First-principles data

Compound	Symmetry	Functional	Result
tetragonal Hf3Ba4Se10	I4/mmm, No. 139	DFT (PBEsol)	volume of the conventional unit cell 971.7 Å³; number of atoms in the cell 34; volume per atom 28.58 Å³
Pb9C36ClF17	P1	r²SCAN+rVV10	volume of the conventional unit cell 803.2 Å³; number of formula units Z 1; volume per atom 12.75 Å³
monoclinic TiCu2Te3	C2/m, No. 12	r2SCAN meta-GGA	volume of the conventional unit cell (Z = 4) 569.3 Å³
rhombohedral CuTcF6	R-3, No. 148	r2SCAN meta-GGA	volume of the conventional unit cell (hexagonal axes, 24 atoms) 291.3 Å³
Ca3Y4Te9	R-3m	r2SCAN meta-GGA	volume of the conventional unit cell (hexagonal axes) 1664 Å³; number of atoms in the cell 48
Na2In2SiS6	Cc	r²SCAN+D3	volume of the conventional unit cell 1074 Å³; number of formula units Z 4; volume per atom 24.42 Å³
rhombohedral InYN2	R-3m, No. 166	rev-vdW-DF2	volume of the conventional unit cell (hexagonal axes, Z = 3) 166.1 Å³
monoclinic CuYC	C2/m, No. 12	r2SCAN meta-GGA	volume of the conventional unit cell 183.5 Å³; number of formula units Z 4; volume per atom 15.29 Å³
chalcopyrite MnGeP2	-	r2SCAN meta-GGA	volume of the conventional unit cell (16 atoms) 329.9 Å³
trigonal Mn2Hg3Te2Cl6	P-3m1, No. 164	r²SCAN+rVV10	volume of the conventional unit cell (Z = 1) 367.4 Å³
HoZnPO	R-3m	r2SCAN meta-GGA	volume of the conventional unit cell (hexagonal axes, Z = 6) 387.6 Å³; volume per atom 16.15 Å³
tetragonal Hf3Ge2	P4/mbm, No. 127	CHGNet 0.3.0 (machine-learned potential)	volume of the conventional unit cell (10 atoms) 189.9 Å³
cubic ordered Rb1.25Li0.75O	P-43m, No. 215	DFT (PBEsol)	volume of the conventional unit cell (12 atoms) 242.9 Å³; volume per atom 20.24 Å³
hexagonal Al2NiY6	P-62m, No. 189	r2SCAN meta-GGA	volume of the conventional unit cell (Z = 1) 239.3 Å³
K2Li4BiSb	Pmm2	r²SCAN+SOC	volume of the conventional unit cell 226.9 Å³; number of formula units Z 1
orthorhombic Si2GeO6	C222, No. 21	MACE-MPA-0 (machine-learned potential)	volume of the conventional unit cell 267.0 Å³; number of atoms in the cell 18; volume per atom 14.83 Å³
tetragonal AgBGeS4	I-4, No. 82	HSE06 hybrid DFT	volume of the conventional unit cell 280.2 Å³; number of atoms in the cell 14
rhombohedral ThCaSe2	R3m, No. 160	r2SCAN meta-GGA	volume of the conventional unit cell (hexagonal axes) 316.3 Å³; number of formula units Z 3
triclinic AuPt7Cu6Ca2O24	P-1, No. 2	r²SCAN+U	volume of the conventional unit cell (40 atoms) 424.0 Å³
K2LaAgI6	P-3m1	HSE06 hybrid DFT	volume of the conventional unit cell 462.2 Å³; number of atoms in the cell 10
monoclinic Sb2Ga2S5Se	C2, No. 5	DFT-LDA	volume of the conventional unit cell 474.4 Å³; number of atoms in the cell 20
tetragonal NiU2Sb4	P-4m2, No. 115	r²SCAN+rVV10	volume of the conventional unit cell 172.4 Å³; number of atoms in the cell 7
PdS2	Pnnm	PET-OMat-S (machine-learned potential)	volume of the conventional unit cell 107.8 Å³; number of formula units Z 2
triclinic MoMgO4	P-1, No. 2	r2SCAN meta-GGA	volume of the conventional unit cell 196.1 Å³; number of atoms in the cell 12; volume per atom 16.34 Å³